Simulation summary

Task: estimate the SCAN+rVV10 result for In2 Ni3 Sn1 (space group P6/mmm).
Answer: unit cell volume (Z = 1) 99.77 Å³ and volume per atom 16.63 Å³

Task: estimate the LDA result for Ni2 S4 Sn1 (space group Fd-3m).
Answer: unit cell volume (56 atoms) 964.6 Å³

Q: What does MACE-MPA-0 (machine-learned potential) give for Ba1 Ni1 (space group P6_3/mmc)?
A: The volume of the unit cell (4 atoms) is 114.4 Å³.

Task: estimate the PBEsol result for Al1 Mn4 Ti1 (space group F-43m).
Answer: cell volume (24 atoms) 288.1 Å³

Task: estimate the PBEsol result for B2 RuAl (space group Pm-3m).
Answer: unit cell volume (Z = 1) 26.35 Å³ and volume per atom 13.18 Å³

Task: estimate the CHGNet 0.3.0 (machine-learned potential) result for ReTe2 (space group Pa-3).
Answer: conventional cell volume 283.4 Å³, number of formula units Z 4 and volume per atom 23.62 Å³

Q: What does PBE+U give for CsKVF5 (space group C2/m)?
A: The cell volume is 583.7 Å³ and the number of formula units Z is 4.

Q: What does PET-MAD-S 1.6 (machine-learned potential) give for Ge3 Si1 (space group Cm)?
A: The unit cell volume is 531.4 Å³, the number of formula units Z is 6 and the volume per atom is 22.14 Å³.

Q: What does r2SCAN give for Ag4 Pd1 (space group C2/m)?
A: The conventional cell volume is 168.7 Å³ and the number of formula units Z is 2.

Q: What does r2SCAN give for Ag2Sb2TeSe3 (space group I4/mmm)?
A: The volume of the conventional unit cell is 393.8 Å³, the number of atoms in the cell is 16 and the volume per atom is 24.61 Å³.

Q: What does r2SCAN give for Ga1 O3 Sc1 (space group C2/m)?
A: The unit cell volume (20 atoms) is 221.5 Å³ and the volume per atom is 11.07 Å³.

Task: estimate the r2SCAN+rVV10 result for SiSe (silicon monoselenide) (space group Pmna).
Answer: conventional cell volume 212.3 Å³ and number of atoms in the cell 8

Q: What does r2SCAN give for InS (indium monosulfide) (space group R3m)?
A: The cell volume (hexagonal axes, Z = 6) is 290.3 Å³.

Q: What does PET-OMat-S (machine-learned potential) give for NaGeO6I (space group P312)?
A: The unit cell volume is 119.0 Å³ and the number of formula units Z is 1.

Task: estimate the LDA result for Ge1 Mg1 Se2 (space group P-3m1).
Answer: volume of the unit cell 83.56 Å³ and number of formula units Z 1

Q: What does r2SCAN give for Cd2 Ra1 Sb2 (space group P-3m1)?
A: The unit cell volume is 170.5 Å³ and the number of atoms in the cell is 5.